Computed values

At the DFT (r2SCAN) level, ThLaN2I [P2_1/m] (at 2 GPa) shows a lowest optical phonon at the zone centre (negative if imaginary) of 42.74 cm⁻¹.

At the DFT (r2SCAN) level, InYO3 [Pnma] (-1.6% biaxial strain in the (010) plane) shows a lowest optical phonon at the zone centre (negative if imaginary) of 71.54 cm⁻¹, a mean electronic relative permittivity of 4.191 and a long-wavelength refractive index (mean over directions) of 2.047.